Simulation summary

At the r2SCAN meta-GGA level, rhombohedral NaScSe2 (#166) shows a cell volume V (hexagonal axes) of 275.6 Å³ and a number of formula units Z of 3. At the DFT-LDA level, trigonal In2GaN3 (#164) shows a cell volume V (Z = 1) of 66.98 Å³ and a volume per atom of 11.16 Å³.